DFT results

DFT (PBEsol) gives orthorhombic NiHgO4 [Amm2] a total spin moment of 0.20 μB per formula unit. r2SCAN meta-GGA predicts that orthorhombic Ho6Ni2Ga [Immm] (remark: 4f moments left out) has a total spin moment of 0.00 μB per formula unit. HSE06 hybrid DFT predicts that Ca2FePdO6 [P21/c] has a total spin moment of 0.00 μB per formula unit. r²SCAN+U predicts that orthorhombic Cu4SiO6 [C222] has a total spin moment of 0.00 μB per formula unit. r²SCAN+U+rVV10 gives orthorhombic TlFeI3 [Pnma] a total spin moment of 0.00 μB per formula unit. r²SCAN+rVV10 predicts that trigonal Ni6GaTe8Br3 [P-3m1] (remark: the magnetic order is undecided) has a total spin moment of 1.65 μB per formula unit. r2SCAN meta-GGA gives tetragonal PdNi2Tl [P4/mmm] (remark: another spin order may be lower) a total spin moment of 0.91 μB per formula unit. r2SCAN meta-GGA predicts that FeGe3 [P-1] has a total spin moment of 0.00 μB per formula unit. r2SCAN meta-GGA gives Mn2TlIn3O8 [R3m] a total spin moment of 0.17 μB per formula unit. r2SCAN meta-GGA gives cubic Bi3Al5O12 [Ia-3d] a total spin moment of 0.00 μB per formula unit. r2SCAN meta-GGA predicts that orthorhombic diyttrium trisulfate [C222] has a total spin moment of 0.00 μB per formula unit. r2SCAN meta-GGA gives orthorhombic AcAgO3 [Pnma] a total spin moment of 0.00 μB per formula unit. r2SCAN meta-GGA gives orthorhombic Ni5Al [Cmmm] a total spin moment of 2.19 μB per formula unit. r2SCAN meta-GGA predicts that ZnGa2GeP4 [I-4] has a total spin moment of 0.00 μB per formula unit. HSE06 hybrid DFT predicts that monoclinic Na2Cd3O4 [Cm] has a total spin moment of 0.00 μB per formula unit. r2SCAN meta-GGA gives hexagonal Zr4P3Te [P6_3/mmc] a total spin moment of 0.00 μB per formula unit. HSE06 hybrid DFT predicts that tetragonal MoCo3Ni4 [I4/mmm] has a total spin moment of 8.27 μB per formula unit. HSE06 hybrid DFT predicts that CeRhAs [Pnma] has a total spin moment of 0.0 μB per formula unit. DFT (PBEsol) gives rhombohedral ZnNiC2O6 [R-3] (remark: another spin order may be lower) a total spin moment of 2.0 μB per formula unit. r2SCAN meta-GGA gives HfRu5Cu2 [P3] a total spin moment of 0.00 μB per formula unit. r2SCAN meta-GGA gives PbTi11N11 [P4/nmm] a total spin moment of 0.00 μB per formula unit. DFT-LDA predicts that L10 MnNi [P4/mmm] (remark: other calculations of this phase find no net moment) has a total spin moment of 4.17 μB per formula unit. r²SCAN+rVV10 gives YCrB4 [Pbam] a total spin moment of 0.00 μB per formula unit. r²SCAN+SOC predicts that orthorhombic U2CoPtSn [Pmc2_1] (remark: doubtful; another spin order may be lower) has a total spin moment of 0.90 μB per formula unit.